First-principles data

At the PBE level, TaW (Cmm2) shows a cell volume V of 205.0 Å³, a number of atoms in the cell of 12 and a volume per atom of 17.08 Å³.
At the PBE level, CaPbSn2O6 (Amm2) shows a cell volume V (20 atoms) of 278.6 Å³.
According to r2SCAN+rVV10, Li4Rh4Pd8Ge3Si3 (C2/m, No. 12) has a cell volume V of 592.2 Å³ and a number of atoms in the cell of 44.
At the LDA level, CoNiBe2 (Fm-3m, No. 225) shows a cell volume V (Z = 4) of 131.2 Å³.
According to r2SCAN, NbC (Cmcm, No. 63) has a cell volume V of 99.46 Å³ and a number of formula units Z of 4.
According to r2SCAN, Sr2NpPuN4 (P2/m) has a cell volume V (8 atoms) of 133.0 Å³.
According to GFN1-xTB (tight binding), HfTi5C3 (P31m, No. 157) has a cell volume V (9 atoms) of 119.3 Å³.
At the r2SCAN level, YScCu2Zn2P4 (P3m1) shows a cell volume V (10 atoms) of 169.7 Å³.
At the r2SCAN level, ZrTiPt2Cu2In2 (P-4m2, No. 115) shows a cell volume V (8 atoms) of 132.3 Å³.
According to HSE06, GaAl5P5As (P3m1) has a cell volume V (Z = 1) of 249.9 Å³ and a volume per atom of 20.83 Å³.
At the r2SCAN+D3(BJ) level, Se (Cmcm, No. 63) shows a cell volume V (8 atoms) of 233.2 Å³.
According to PBE+D3(BJ), PSe (P-3m1, No. 164) has a cell volume V of 231.2 Å³ and a number of formula units Z of 6.